Computed values

Zr3Au5 in No. 123 was studied in DFT (r2SCAN), where its magnetisation equals 0.026 T and its spin polarisation at Fermi level equals 4 %. Mg2HfVO6 in No. 1 was studied in hybrid DFT (HSE06), where its sizes of the largest moments within atomic spheres (V) equals 0.76 μB. Within r2SCAN+U, IrV3O9 in No. 15 is found to have a static permittivity of 11.6. Li4Ga3Si3O12Cl in No. 218 (temp. 600 K) was studied in DFT (r2SCAN), where its median free path (heat carriers) equals 36 nm, its median speed (heat carriers) equals 2.9 km/s and its median lifetime (heat carriers) equals 12 ps. Cs2LiFeH6 in No. 164 was studied in DFT (r2SCAN), where its field gradient Vzz (Cs) equals 7.67 ×10²¹ V/m², its field gradient's asymmetry (Cs) equals 0.13, its quadrupole coupling size (Cs) equals 0.636 MHz, its highest NQR line (Cs) equals 0.136 MHz, its field gradient Vzz (Li) equals -0.32 ×10²¹ V/m² and its field gradient's asymmetry (Li) equals 0.04. SrAu2Si2 in No. 139 was studied in DFT (r2SCAN), where its interband ε2 (3 eV) equals 6.5 and its interband ε2 (5 eV) equals 6.2. Within r2SCAN+rVV10, ordered Rb0.5K0.5BeCl3 in No. 15 is found to have a mean Bader basin volume (Rb) of 27.8 Å³, a mean Bader basin volume (K) of 21.3 Å³, a mean Bader basin volume (Be) of 2.1 Å³ and a mean Bader basin volume (Cl) of 36.4 Å³. the (11-1) AgCuIn2Te2Se2 surface in No. 5 (Se-terminated, with In beneath, from the bulk band edges) was studied in r2SCAN+rVV10, where its surface electron affinity equals 5.02 eV. Within r2SCAN+rVV10, Cs3AuO in No. 194 is found to have a gap slope with pressure of -17.8 meV/GPa, a theoretical gap slope with log volume of 0.26 eV, a theoretical least direct gap slope with log volume of 0.24 eV and a hydrostatic bulk modulus of 14.5 GPa. TlAgCd2Cl8 in P2/m was studied in r2SCAN+rVV10, where its mean electron mass equals 0.66 m_e. Within Boltzmann equation in r2SCAN, with H's mass set to 16, PrGeH in No. 63 (temperature: 300, mass of: H, mass: 16.0) is found to have a mean width of the phonons, as a share of their frequency, at 300 K by the Boltzmann equation in r2SCAN, with one element's mass changed of 0.99 %, a share of the lattice thermal conductivity that is tunnelling between modes at 300 K by the Boltzmann equation in r2SCAN, with one element's mass changed of 1.35 %, a share of the heat-carrying phonons' scattering that is by four-phonon collisions at 300 K by the Boltzmann equation in r2SCAN, with one element's mass changed of 6.1 % and a free path beyond which half of the heat is carried at 300 K by the Boltzmann equation in r2SCAN, with one element's mass changed of 29.9 nm. Cd5HgS4Se2 in No. 156 was studied in PET-OMAD-S+D3(BJ) (machine-learned potential), where its lowest optical phonon at the zone centre (negative if imaginary) equals 18.31 cm⁻¹, its mean lattice thermal conductivity at 300 K equals 2.408 W/(m K), its lattice thermal conductivity across the c axis at 300 K equals 2.778 W/(m K), its lattice thermal conductivity along the c axis at 300 K equals 1.668 W/(m K) and its mean lattice thermal conductivity at 300 K with a single isotope of each element equals 2.451 W/(m K). Hf4CuSi in P4/mcc was studied in DFT (r2SCAN), where its quadrupole coupling size (Cu) equals 16.6 MHz, its highest NQR line (Cu) equals 8.32 MHz, its field gradient Vzz (Si) equals 4.40 ×10²¹ V/m² and its field gradient's asymmetry (Si) equals 0.00. Within r2SCAN+rVV10, Y2Fe in I4/mmm is found to have a width of hyperbolic range of 0.00 eV and a mean interband ε2 from 800 to 2500 nm of 31. The Ag(i) defect in AgInTe2 in No. 122 was studied in hybrid DFT (HSE06), where its transition level above valence band (+1/0) equals 0.99 eV and its transition level below conduction band (+1/0) equals 0.00 eV. Within DFT (r2SCAN), MnCoCuGa in No. 216 is found to have a unscreened plasma energy of free electrons of 6.64 eV, a lowest plasmon of 15.03 eV, a plasmonic quality −ε1/ε2 at 633 nm of 0.30, a sunlight absorbed by an opaque piece of 39 %, a daylight through a 10 nm film of 35 % and a mean interband ε2 from 800 to 2500 nm of 14. Sc2MgCrC in P4/mmm was studied in DFT (r2SCAN), where its electrons per atom (filled shells, Sc 3d) equals 1.9, its band centre from the Fermi level (filled shells, Sc 3d) equals -1.76 eV, its electrons per atom (filled shells, Cr 3d) equals 5.0, its band centre from the Fermi level (filled shells, Cr 3d) equals -2.34 eV, its electrons per atom (filled shells, C 2p) equals 3.5 and its band centre from the Fermi level (filled shells, C 2p) equals -3.43 eV. CsBeBr3 in No. 36 was studied in DFT (PBEsol), where its static permittivity equals 5.9. Within PBEsol+D3(BJ)+SOC, NaLaTe2 in P-3m1 (remark: doubtful) is found to have a mean electron mass of 0.79 m_e. Within DFT (r2SCAN), TmCuSn in No. 194 (remark: has imaginary modes; without LO-TO splitting) is found to have a top optical phonon of 214 cm-1. The Sc(i) defect in Sc2GeTe4 in No. 12 (growth conditions giving the lowest defect formation energy) was studied in r2SCAN+rVV10 with HSE06 band edges (remark: further charges may be stable), where its formation energy with Fermi level in mid gap equals 1.36 eV. Within DFT (r2SCAN), VNi2Ir in No. 119 is found to have a mean Bader basin volume (V) of 8.8 Å³, a mean Bader basin volume (Ni) of 10.9 Å³ and a mean Bader basin volume (Ir) of 17.4 Å³. Within DFT (r2SCAN), Cu6TiMoSe8 in P-42m (at 300 K) is found to have a median free path (heat carriers) of 90 nm, a median speed (heat carriers) of 1.8 km/s and a median lifetime (heat carriers) of 40 ps. Electrons in Rb2LiAsO4 in Cmc21 was studied in r2SCAN with spin–orbit coupling, where its Seebeck coefficient at 300 K (doping 1e+18 per cm³) equals -395 μV/K, its Seebeck coefficient at 300 K (doping 1e+19 per cm³) equals -205 μV/K and its Seebeck coefficient at 300 K (doping 1e+20 per cm³) equals -64 μV/K. Within r2SCAN+D3(BJ), ZrSn2S4Se2 in No. 8 is found to have a lowest optical phonon at the zone centre (negative if imaginary) of 41.00 cm⁻¹. Within DFT (r2SCAN), Ca3YGa4 in No. 123 is found to have an interband ε2 (3 eV) of 10 and an interband ε2 (5 eV) of 4.3. Within HSE06 with spin–orbit coupling, hole transport in AgCu2VSe4 in No. 111 is found to have a highest power factor over relaxation time (300 K) of 13 ×10¹⁰ W/(m K² s), a highest power factor over relaxation time (600 K) of 32 ×10¹⁰ W/(m K² s) and a highest power factor over relaxation time (900 K) of 50 ×10¹⁰ W/(m K² s). YCo5P3 in Pnma was studied in DFT (r2SCAN), where its elastic constant (C44) equals 122 GPa, its elastic constant (C55) equals 115 GPa and its elastic constant (C66) equals 132 GPa. Within r2SCAN+SOC, AuGa4Sb in No. 166 is found to have a volume of 21.8 Å³/atom. MgPd2Bi in Fm-3m was studied in DFT (r2SCAN), where its nearest neighbours (Mg–Pd) equals 2.88 Å and its nearest neighbours (Pd–Bi) equals 2.88 Å. Within DFT (r2SCAN), Ca3Pt2Zn2P4 in No. 164 (remark: metallic, and in good metals electrons carry most of the heat) is found to have a bulk over shear modulus of 2.05, a longitudinal sound speed of 5.02 km/s, a transverse sound speed of 2.73 km/s, a mean sound speed of 3.04 km/s, a Debye temperature of 336 K and a minimum lattice thermal conductivity of 0.80 W/(m K). PbPtBr6 in No. 15 was studied in r2SCAN+rVV10 shifted to the HSE06 gap, where its theoretical onset above band gap equals 0.07 eV, its onset of direct absorption at 10 per μm equals 2.73 eV, its direct absorption at 589 nm equals 0.00 per μm and its efficiency of an ideal solar cell 0.5 μm thick by direct absorption equals 10.7 %.